Task: estimate the MACE-MPA-0 (machine-learned potential) result for monoclinic AgSn₂Sb₃ [Cm, No. 8].
Answer: unit cell volume (Z = 4) 833.3 Å³